Task: estimate the r2SCAN+rVV10 result for AuSe₂Sn [R-3m].
Answer: N(EF) 0.45 per eV per atom

Task: estimate the r2SCAN result for Ag₃Ba₂P₄ [Ibam].
Answer: N(EF) 0.26 per eV per atom

Q: What does r2SCAN give for CaCo₂Ga₂ [I4/mmm]?
A: The N(EF) is 0.25 per eV per atom.

Task: estimate the r2SCAN result for AuIn₃Mg₄ [P4/mmm].
Answer: N(EF) 0.37 per eV per atom

Task: estimate the r2SCAN result for Al₃LaY [Cmcm].
Answer: N(EF) 0.53 per eV per atom

Task: estimate the r2SCAN result for As₂HfTe₂Ti [Imm2].
Answer: N(EF) 0.12 per eV per atom

Q: What does r2SCAN give for AuPd₄Rh [C2/m]?
A: The N(EF) is 0.97 per eV per atom.

Q: What does r2SCAN give for GaPt₂V [P4/mmm]?
A: The N(EF) is 0.34 per eV per atom.

Q: What does r2SCAN give for CuSn₂Ti₆ [P-62m]?
A: The N(EF) is 0.61 per eV per atom.

Task: estimate the r2SCAN result for LaSc2Pd4Zn [R-3m].
Answer: N(EF) 0.64 per eV per atom

Q: What does r2SCAN give for L21 GaMnNi₂?
A: The N(EF) is 0.81 per eV per atom.

Q: What does r2SCAN give for GeP₂S₃Sc₆ [C2/m]?
A: The N(EF) is 0.29 per eV per atom.

Q: What does r2SCAN give for Ca3Au4Zn2In2 [P-3m1]?
A: The N(EF) is 0.41 per eV per atom.

Q: What does r2SCAN give for Ca₃Ge₄Pt₄ [Immm]?
A: The N(EF) is 0.40 per eV per atom.

Q: What does r2SCAN give for Ag₄In₇Sr₃ [C2/m]?
A: The N(EF) is 0.43 per eV per atom.

Q: What does r2SCAN give for Al₇Au₃Ho [R-3c]?
A: The N(EF) is 0.18 per eV per atom.

Q: What does r2SCAN give for MoPd9Cu2 [P4/mmm]?
A: The N(EF) is 0.93 per eV per atom.

Q: What does r2SCAN+rVV10 give for Bi₂Ca₃PdSn₃ [P-62m]?
A: The N(EF) is 0.42 per eV per atom.

Q: What does r2SCAN give for CuSb₃Zr₂ [P-4m2]?
A: The N(EF) is 0.45 per eV per atom.

Q: What does r2SCAN give for Ag₄Cu₂Y₃ [C2/m]?
A: The N(EF) is 0.67 per eV per atom.

Q: What does r2SCAN give for In₄MgSr₅ [P4/mmm]?
A: The N(EF) is 0.57 per eV per atom.

Task: estimate the r2SCAN result for Y5Ru3 [I4/mcm].
Answer: N(EF) 0.80 per eV per atom

Task: estimate the r2SCAN result for AgCu₂PdSc₄ [R-3m].
Answer: N(EF) 0.68 per eV per atom

Q: What does r2SCAN give for Au₈SrZn₄ [I4/mmm]?
A: The N(EF) is 0.29 per eV per atom.